Crystal; Method; Si 2p chemical shift for the right-hand atom [eV]
H–Si(μ-S)Si–Br surface dimer (strain ε = −2%); r2SCAN ΔSCF with a full core hole; 1.24
Cl–Si(O)(O)–Si–Cl dimers at −0.5% strain; VASP (PBE, half hole); 1.01